Calculated properties

ZrTi3Mo6Cr2 (R3m) by DFT-r2SCAN → lowest optical phonon at the zone centre (negative if imaginary) 111.1 cm⁻¹
CuGe2As3 (Cc) by DFT-r2SCAN → lowest optical phonon at the zone centre (negative if imaginary) 59.18 cm⁻¹
Al2PAs (R3m) by DFT-PBEsol → lowest optical phonon at the zone centre (negative if imaginary) 85.51 cm⁻¹, mean electronic relative permittivity 8.931, long-wavelength refractive index (mean over directions) 2.988, birefringence (extraordinary less ordinary index) 0.001
AuLiH2 (R-3m), -2% uniaxial strain parallel to [11-20] by DFT-r2SCAN → lowest optical phonon at the zone centre (negative if imaginary) 219.8 cm⁻¹
Ti3S2Se4 (P3m1), +1% biaxial strain in the (0001) plane by r²SCAN+D3(BJ) → lowest optical phonon at the zone centre (negative if imaginary) 26.28 cm⁻¹
ScGa4AlP6 (P3m1) by HISS → lowest optical phonon at the zone centre (negative if imaginary) 31.96 cm⁻¹
A15 V3Ge (Pm-3n), -2.4% uniaxial strain parallel to [110] by DFT-PBEsol → lowest optical phonon at the zone centre (negative if imaginary) 121.9 cm⁻¹
Mg5Ni (P4/mmm) by DFT-HSE06 → lowest optical phonon at the zone centre (negative if imaginary) 90.95 cm⁻¹
Zn6SeSTe4 (I222) by PET-OMAD-S (machine-learned potential) → lowest optical phonon at the zone centre (negative if imaginary) 50.39 cm⁻¹
SnInCu2Ba (I-4m2) by PET-MAD-S 1.6 (machine-learned potential) → lowest optical phonon at the zone centre (negative if imaginary) 82.94 cm⁻¹
CaH4O2Br2 (C2/m) by DFT-r2SCAN → lowest optical phonon at the zone centre (negative if imaginary) 29.50 cm⁻¹, mean electronic relative permittivity 2.358, long-wavelength refractive index (mean over directions) 1.536
YTeF (P63mc) by PET-MAD-S 1.6 (machine-learned potential) → lowest optical phonon at the zone centre (negative if imaginary) 30.89 cm⁻¹
YTeBr (Pmmn), biaxial ε∥ = +1%, (001) plane by rVV10 → lowest optical phonon at the zone centre (negative if imaginary) 47.29 cm⁻¹
Cs2TeI4 (I4/mmm) by DFT-HSE06 → lowest optical phonon at the zone centre (negative if imaginary) 17.79 cm⁻¹
AsSeBr (P63mc) by PBEsol+D3 → lowest optical phonon at the zone centre (negative if imaginary) 29.39 cm⁻¹
CoHf5 (P4/mmm) by DFT-PBEsol → lowest optical phonon at the zone centre (negative if imaginary) 48.16 cm⁻¹
ScInSe3 (P2/m) by SevenNet-0+D3(BJ) (machine-learned potential) → lowest optical phonon at the zone centre (negative if imaginary) -63.81 cm⁻¹
InAu2Sb (Pm), +1.5% uniaxial strain along [010], other dimensions held by DFT-r2SCAN → lowest optical phonon at the zone centre (negative if imaginary) 25.73 cm⁻¹
In7As2Sb5 (R3m), +1.5% uniaxial strain parallel to [11-20] by PET-MAD-S 1.6 (machine-learned potential) → lowest optical phonon at the zone centre (negative if imaginary) 21.08 cm⁻¹
Y2Sr3O6 (I4/mmm) by DFT-r2SCAN → lowest optical phonon at the zone centre (negative if imaginary) -94.30 cm⁻¹, mean electronic relative permittivity 3.620, long-wavelength refractive index (mean over directions) 1.903, birefringence (extraordinary less ordinary index) 0.034
GaAg2Sr (R-3m), uniaxially strained by +1.6% along [1-100], zero transverse strain by SevenNet-0 (machine-learned potential) → lowest optical phonon at the zone centre (negative if imaginary) 53.11 cm⁻¹
SnPd2Cu (Fm-3m) by DFT-r2SCAN → lowest optical phonon at the zone centre (negative if imaginary) 123.2 cm⁻¹
GaYRb2Br6 (R-3) by PET-OMAD-S (machine-learned potential) → lowest optical phonon at the zone centre (negative if imaginary) 12.90 cm⁻¹
IBr3 (P-1), at 2 GPa by HSE06+D3 → lowest optical phonon at the zone centre (negative if imaginary) 44.81 cm⁻¹
BiZn4CsAs2 (P4/mmm) by DFT-r2SCAN → lowest optical phonon at the zone centre (negative if imaginary) -41.54 cm⁻¹
K2GaH5 (P4/mmm) by DFT-r2SCAN → lowest optical phonon at the zone centre (negative if imaginary) 74.11 cm⁻¹, mean electronic relative permittivity 3.293, long-wavelength refractive index (mean over directions) 1.815
Sr2IrGe (R3m) by DFT-PBEsol → lowest optical phonon at the zone centre (negative if imaginary) 77.57 cm⁻¹
MnP-type PdSi (Pnma), biaxial ε∥ = -3.6%, (100) plane by PET-OMat-S (machine-learned potential) → lowest optical phonon at the zone centre (negative if imaginary) 83.53 cm⁻¹
AlIn4N5 (I-4m2) by MACE-MPA-0+D3(BJ) (machine-learned potential) → lowest optical phonon at the zone centre (negative if imaginary) 77.47 cm⁻¹
CrSi (P213) by DFT-PBEsol → lowest optical phonon at the zone centre (negative if imaginary) 182.2 cm⁻¹
NaYOS (R-3m), cell parameters taken from YAgOS by DFT-r2SCAN → lowest optical phonon at the zone centre (negative if imaginary) 110.3 cm⁻¹
stannite-type SnZnAg2S4, biaxial ε∥ = +1%, (001) plane by DFT-PBEsol → lowest optical phonon at the zone centre (negative if imaginary) 46.17 cm⁻¹